Simulation summary

RaCuAmS3 [Cmcm]
functional: r2SCAN
unscreened plasma frequency: 1.34 eV
root mean square (RMS) electron velocity on the Fermi surface: 1.99 ×10⁵ m/s
ρλ: 59.0 ×10⁻¹⁶ Ω m²
lowest plasma frequency ωp: 0.41 eV
largest principal plasma frequency: 1.91 eV
ρ0λ along the best axis: 30.0 ×10⁻¹⁶ Ω m²

Nb5Pt [Cmmm]
functional: r2SCAN
unscreened plasma frequency: 4.33 eV
root mean square (RMS) electron velocity on the Fermi surface: 3.94 ×10⁵ m/s
ρλ: 12.1 ×10⁻¹⁶ Ω m²
lowest plasma frequency ωp: 3.99 eV
largest principal plasma frequency: 4.83 eV
ρ0λ along the best axis: 9.83 ×10⁻¹⁶ Ω m²

La2Al3 [Cmce]
functional: r2SCAN
unscreened plasma frequency: 3.33 eV
root mean square (RMS) electron velocity on the Fermi surface: 3.91 ×10⁵ m/s
ρλ: 19.0 ×10⁻¹⁶ Ω m²
lowest plasma frequency ωp: 2.08 eV
largest principal plasma frequency: 4.53 eV
ρ0λ along the best axis: 11.3 ×10⁻¹⁶ Ω m²

Hf4C2SbP [P-6m2]
functional: r2SCAN
unscreened plasma frequency: 3.47 eV
root mean square (RMS) electron velocity on the Fermi surface: 3.93 ×10⁵ m/s
ρλ: 17.8 ×10⁻¹⁶ Ω m²
lowest plasma frequency ωp: 1.19 eV
largest principal plasma frequency: 4.17 eV
ρ0λ along the best axis: 12.6 ×10⁻¹⁶ Ω m²

Y4Sb3S [Cmmm]
functional: r2SCAN+rVV10
unscreened plasma frequency: 3.60 eV
root mean square (RMS) electron velocity on the Fermi surface: 7.50 ×10⁵ m/s
ρλ: 28.5 ×10⁻¹⁶ Ω m²
lowest plasma frequency ωp: 3.54 eV
largest principal plasma frequency: 3.65 eV
ρ0λ along the best axis: 27.6 ×10⁻¹⁶ Ω m²

ZnPdRh2O6 [Cmmm]
functional: r2SCAN
unscreened plasma frequency: 1.77 eV
root mean square (RMS) electron velocity on the Fermi surface: 1.62 ×10⁵ m/s
ρλ: 28.7 ×10⁻¹⁶ Ω m²
lowest plasma frequency ωp: 1.36 eV
largest principal plasma frequency: 2.36 eV
ρ0λ along the best axis: 19.7 ×10⁻¹⁶ Ω m²

Sr2NiSi3 [Pmm2]
functional: r2SCAN
unscreened plasma frequency: 3.35 eV
root mean square (RMS) electron velocity on the Fermi surface: 5.22 ×10⁵ m/s
ρλ: 24.3 ×10⁻¹⁶ Ω m²
lowest plasma frequency ωp: 2.42 eV
largest principal plasma frequency: 4.16 eV
ρ0λ along the best axis: 17.3 ×10⁻¹⁶ Ω m²

ScCoAs2 [P4/nmm]
functional: r2SCAN
unscreened plasma frequency: 4.29 eV
root mean square (RMS) electron velocity on the Fermi surface: 4.57 ×10⁵ m/s
ρλ: 13.6 ×10⁻¹⁶ Ω m²
lowest plasma frequency ωp: 2.97 eV
largest principal plasma frequency: 4.82 eV
ρ0λ along the best axis: 11.2 ×10⁻¹⁶ Ω m²

PdInTe4 [C2/m]
functional: r2SCAN+rVV10
unscreened plasma frequency: 4.47 eV
root mean square (RMS) electron velocity on the Fermi surface: 6.84 ×10⁵ m/s
ρλ: 17.6 ×10⁻¹⁶ Ω m²
lowest plasma frequency ωp: 4.21 eV
largest principal plasma frequency: 4.89 eV
ρ0λ along the best axis: 15.4 ×10⁻¹⁶ Ω m²

Sc2MgZrRh4 [R-3m]
functional: r2SCAN
unscreened plasma frequency: 3.85 eV
root mean square (RMS) electron velocity on the Fermi surface: 6.07 ×10⁵ m/s
ρλ: 21.5 ×10⁻¹⁶ Ω m²
lowest plasma frequency ωp: 3.71 eV
largest principal plasma frequency: 3.92 eV
ρ0λ along the best axis: 20.8 ×10⁻¹⁶ Ω m²

HfTaTe4 [C2/m]
functional: r2SCAN+rVV10
unscreened plasma frequency: 3.60 eV
root mean square (RMS) electron velocity on the Fermi surface: 5.64 ×10⁵ m/s
ρλ: 22.3 ×10⁻¹⁶ Ω m²
lowest plasma frequency ωp: 1.40 eV
largest principal plasma frequency: 4.30 eV
ρ0λ along the best axis: 15.5 ×10⁻¹⁶ Ω m²

Ir3Zn [I4/mmm]
functional: r2SCAN
unscreened plasma frequency: 5.08 eV
root mean square (RMS) electron velocity on the Fermi surface: 5.30 ×10⁵ m/s
ρλ: 10.8 ×10⁻¹⁶ Ω m²
lowest plasma frequency ωp: 3.98 eV
largest principal plasma frequency: 5.55 eV
ρ0λ along the best axis: 9.59 ×10⁻¹⁶ Ω m²

MnIrZn2 [Fm-3m]
functional: r2SCAN
unscreened plasma frequency: 4.74 eV
root mean square (RMS) electron velocity on the Fermi surface: 6.84 ×10⁵ m/s
ρλ: 15.4 ×10⁻¹⁶ Ω m²

AuGe2Se2 [C2/m]
functional: r2SCAN+rVV10
unscreened plasma frequency: 2.24 eV
root mean square (RMS) electron velocity on the Fermi surface: 4.41 ×10⁵ m/s
ρλ: 49.5 ×10⁻¹⁶ Ω m²
lowest plasma frequency ωp: 1.10 eV
largest principal plasma frequency: 3.02 eV
ρ0λ along the best axis: 31.1 ×10⁻¹⁶ Ω m²

NbRhPtZn [I-4m2]
functional: r2SCAN
unscreened plasma frequency: 3.01 eV
root mean square (RMS) electron velocity on the Fermi surface: 3.84 ×10⁵ m/s
ρλ: 25.0 ×10⁻¹⁶ Ω m²
lowest plasma frequency ωp: 2.46 eV
largest principal plasma frequency: 3.87 eV
ρ0λ along the best axis: 15.9 ×10⁻¹⁶ Ω m²

Mg13Ir [C2/m]
functional: r2SCAN
unscreened plasma frequency: 4.34 eV
root mean square (RMS) electron velocity on the Fermi surface: 6.94 ×10⁵ m/s
ρλ: 20.0 ×10⁻¹⁶ Ω m²
lowest plasma frequency ωp: 4.20 eV
largest principal plasma frequency: 4.55 eV
ρ0λ along the best axis: 18.7 ×10⁻¹⁶ Ω m²